Computed values

- Ag3CsDy2Te5 [Cmcm]: r2SCAN+rVV10 (remark: 4f levels left out) first-order pressure coefficient of the electronic gap -75.1 meV/GPa, calculated hydrostatic deformation potential of the gap (dE_g/dlnV) 2.91 eV, calculated hydrostatic deformation potential of the lowest direct gap (dE/d ln V) 2.27 eV, bulk modulus 38.8 GPa
- AgBi2NbO6 [P2_1/c]: r2SCAN first-order pressure coefficient of the electronic gap -19.6 meV/GPa, calculated hydrostatic deformation potential of the gap (dE_g/dlnV) 1.30 eV, calculated hydrostatic deformation potential of the lowest direct gap (dE/d ln V) 1.65 eV, bulk modulus 66.2 GPa